1. orthorhombic BaErCuSe3 (Cmcm), at a temperature of 300 K: r²SCAN+rVV10 median heat-carrier speed in the most thermally conductive direction 1.6 km/s, median τph (heat carriers, highest-κ direction) 13 ps
2. trigonal Tl3Mn2VF9 (P-3m1): hybrid DFT (HSE06) calculated minimum vertical gap between the valence and conduction bands 2.22 eV, calculated band gap with SOC 2.02 eV
3. AlB4C6N2 (Amm2): hybrid DFT (HSE06) calculated band-gap energy 1.27 eV
4. monoclinic Dy3Si2O6Cl5 (C2/m): DFT (r2SCAN) occupation n_3p per Cl atom 5.5, barycentre of the filled part of the Cl 3p band referenced to the valence band edge Ev -1.18 eV
5. PbCl2-type BaBrCl: r²SCAN with spin–orbit coupling energy separation of the spin-split valence bands 0.00 meV, spin-splitting coefficient αVB 0.00 eV Å, conduction-band spin splitting 0.00 meV, conduction-band spin-splitting constant α 0.00 eV Å
6. tetragonal Ca2Cu3AgGa4 (P-4m2): DFT (r2SCAN) bulk elastic modulus 77 GPa
7. orthorhombic Ca2MnO3 (Immm), under uniaxial strain of +2.4% in the [010] direction: DFT (PBEsol) largest local magnetic moment (spin contribution) 4.087 μB, E_strain 3.780 meV per atom, σ (uniaxial, tension positive) 3.932 GPa
8. CsNaHfSe3 (Cmcm): r²SCAN+rVV10 occupation n_5p per Cs atom 6.0, barycentre of the filled part of the Cs 5p band referenced to the valence band edge Ev -7.87 eV, occupation n_5d per Hf atom 2.7, occupation n_4p per Se atom 4.9, barycentre of the filled part of the Se 4p band referenced to the valence band edge Ev -1.62 eV
9. orthorhombic UO3 (P2_12_12_1), (100) surface plane, d_slab = 5.2 Å: hybrid DFT (HSE06) calculated band-gap energy 4.05 eV [lab value: bulk UO3 (phase not stated): band gap = 2.3 eV]
10. Ba3SrAg4P2As2 (Cm): DFT (r2SCAN) hole effective mass mh* harmonically averaged over directions 0.092 m₀, ω_max(Γ) of the simulation cell 257.8 cm⁻¹, Sr2Ag2PAs–Ba2Ag2PAs mixing energy (P-6m2 endmembers as reference) 4.936 meV per atom
11. InGaSe (62.5% In) (R3m), configurationally random alloy: hybrid DFT (HSE06) calculated band-gap energy 1.36 eV
12. monoclinic C8H13NO3S (P2_1): r²SCAN+rVV10 elastic stiffness C46 -0.7 GPa
13. monoclinic Nd2MgRuO6 (P2_1/c): hybrid DFT (HSE06) (remark: 4f levels left out) calculated minimum vertical gap between the valence and conduction bands 1.92 eV
14. HfSi2/InP(110): DFT (r2SCAN) γ_int -0.22 J/m^2
15. tetragonal K2AgSbO4 (I-4), ε_biax = +2% in the (001) plane: vdW-DF3-opt2 cell volume per atom 18.5 Å³ per atom
16. tetragonal La2Au4AlGe3 (P-4m2): DFT (r2SCAN) optical dielectric constant (real part, 633 nm) 3.1, imaginary permittivity ε″ at 633 nm 20
17. Sr2SnTe2S2 (P21/m), holes: HSE06 with spin–orbit coupling maximum power factor divided by relaxation time at 300 K 3.0 ×10¹⁰ W/(m K² s), maximum power factor divided by relaxation time at 600 K 8.1 ×10¹⁰ W/(m K² s), maximum power factor divided by relaxation time at 900 K 13 ×10¹⁰ W/(m K² s)
18. orthorhombic TiFeAl (Pnma): DFT (r2SCAN) bulk resistivity times mean free path along the axis where the product is largest 33.6 ×10⁻¹⁶ Ω m², transport spin polarisation 21 %
19. tetragonal Sr3Hg2 (P4/mbm): DFT (r2SCAN) PDOS(EF) of strontium 4d orbitals per eV per atom of Sr 0.85, PDOS(EF) of mercury 5d orbitals per eV per atom of Hg 0.011
20. perovskite CaTcO3: r²SCAN shifted to the HSE06 gap calculated blueshift of the absorption onset from the bandgap 0.20 eV, E_onset (direct absorption, α = 10/μm) 3.13 eV, direct contribution to the absorption coefficient at 589 nm 0.00 per μm, ideal solar cell efficiency for a 0.5 μm thick absorber with direct absorption only 7.0 %
21. monoclinic GaNbO4 (C2/m), Nb_i: hybrid DFT (HSE06) (+5/+4) charge transition level above the VBM 2.34 eV, (+5/+4) charge transition level below the CBM 2.78 eV, (+4/+3) charge transition level above the VBM 2.71 eV, (+4/+3) charge transition level below the CBM 2.41 eV, (+3/+2) charge transition level above the VBM 3.72 eV, (+3/+2) charge transition level below the CBM 1.40 eV
22. rhombohedral BaCa2Sc4O9 (R-3m): DFT (PBEsol) E_f -3.31 eV atom⁻¹
23. tetragonal Ba2Sr2Pd (P4/mmm): DFT (PBEsol) bulk elastic modulus 19 GPa
24. Mo4Co3 (P6/mmm): DFT (r2SCAN) CIE 1976 lightness 84, a* value 1, b* (CIELAB color) 4, chroma in the CIE L*a*b* colour space 4